Simulation summary

We ran DFT (r2SCAN) on BaFeGe2 in C2/m and found that its mean Bader effective charge QB of Ba is 1.22 e, its mean Bader effective charge QB of Fe is 0.22 e and its mean Bader effective charge QB of Ge is -0.72 e.